Q: What does r2SCAN give for erbium ruthenium germanide (ErRu₂Ge₂) (space group I4/mmm)?
A: The mean interband ε″ (800–2500 nm) is 22.

Task: estimate the r2SCAN result for SrY3Pt8 (space group P3m1).
Answer: mean interband ε″ (800–2500 nm) 43

Q: What does r2SCAN give for zirconium rhodium boride (Zr₂RhB₆) (space group Pbam)?
A: The mean interband ε″ (800–2500 nm) is 41.

Q: What does r2SCAN give for CaLaPt2In4 (space group Amm2)?
A: The mean interband ε″ (800–2500 nm) is 31.

Q: What does r2SCAN give for Pd15PtSn4 (space group P4/mmm)?
A: The mean interband ε″ (800–2500 nm) is 58.

Task: estimate the r2SCAN result for yttrium iridium gallium germanide (Y₃IrGa₃Ge₂) (space group P6̄2m).
Answer: mean interband ε″ (800–2500 nm) 11

Q: What does r2SCAN give for Hf4ZnN2 (space group Cmcm)?
A: The mean interband ε″ (800–2500 nm) is 24.

Q: What does r2SCAN give for YScRh intermetallic (space group P6̄2m)?
A: The mean interband ε″ (800–2500 nm) is 23.

Q: What does r2SCAN give for Ta4VSi3 (space group I4/mcm)?
A: The mean interband ε″ (800–2500 nm) is 39.

Q: What does r2SCAN give for MgAgAu₁₄ intermetallic (space group P4/mmm)?
A: The mean interband ε″ (800–2500 nm) is 16.

Q: What does r2SCAN give for La₂MgCu₂ intermetallic (space group P4/mbm)?
A: The mean interband ε″ (800–2500 nm) is 44.

Task: estimate the r2SCAN result for InPd₂RhSn₂Y₃ (space group Amm2).
Answer: mean interband ε″ (800–2500 nm) 18

Task: estimate the r2SCAN result for BiC₂PbSc₄ (space group P6̄m2).
Answer: mean interband ε″ (800–2500 nm) 23

Q: What does r2SCAN give for MgTaRu2 (space group P4/mmm)?
A: The mean interband ε″ (800–2500 nm) is 16.

Q: What does r2SCAN give for CrIr2Zn2 (space group I4/mmm)?
A: The mean interband ε″ (800–2500 nm) is 23.

Q: What does r2SCAN give for BaYPd₂Al₄ intermetallic (space group Amm2)?
A: The mean interband ε″ (800–2500 nm) is 32.

Task: estimate the r2SCAN result for scandium tantalum boride (ScTa₄B₆) (space group Cmmm).
Answer: mean interband ε″ (800–2500 nm) 32

Q: What does r2SCAN give for Pd₂PtAu intermetallic (space group R3̄m)?
A: The mean interband ε″ (800–2500 nm) is 49.

Task: estimate the r2SCAN result for lanthanum tin oxide (La₆Sn₃O₂) (space group I4/mmm).
Answer: mean interband ε″ (800–2500 nm) 17

Q: What does r2SCAN give for V2Ni6Ir (space group C2/m)?
A: The mean interband ε″ (800–2500 nm) is 64.

Q: What does r2SCAN give for palladium silver germanide (Pd₈AgGe₂) (space group Immm)?
A: The mean interband ε″ (800–2500 nm) is 44.

Task: estimate the r²SCAN+rVV10 result for Ir₃La₈PTe₄ (space group R3̄m).
Answer: mean interband ε″ (800–2500 nm) 7.2

Q: What does r²SCAN+rVV10 give for BaHfSb2 (space group R-3m)?
A: The mean interband ε″ (800–2500 nm) is 15.

Task: estimate the r2SCAN result for scandium ruthenium aluminum silicide (Sc₃RuAl₃Si₂) (space group P6̄2m).
Answer: mean interband ε″ (800–2500 nm) 23

Task: estimate the r2SCAN result for thorium ruthenium platinum silicide (Th₂RuPt₃Si₄) (space group P4̄m2).
Answer: mean interband ε″ (800–2500 nm) 19

Task: estimate the r2SCAN result for LaScRh (space group P4/nmm).
Answer: mean interband ε″ (800–2500 nm) 25

Q: What does r2SCAN give for MnRu₃ intermetallic (space group P6₃/mmc)?
A: The mean interband ε″ (800–2500 nm) is 54.

Q: What does r2SCAN give for ScNi₂Cu intermetallic (space group P4/mmm)?
A: The mean interband ε″ (800–2500 nm) is 32.

Task: estimate the r2SCAN result for AuSnP2 (space group C2/m).
Answer: mean interband ε″ (800–2500 nm) 15

Q: What does r2SCAN give for Sc₂MgPd₅ intermetallic (space group Pbam)?
A: The mean interband ε″ (800–2500 nm) is 37.

Q: What does r2SCAN give for Ba₂IrCuGa₆ intermetallic (space group R3̄m)?
A: The mean interband ε″ (800–2500 nm) is 36.

Q: What does r2SCAN give for barium magnesium rhenium nitride (Ba₂MgReN₄) (space group P2₁/m)?
A: The mean interband ε″ (800–2500 nm) is 4.2.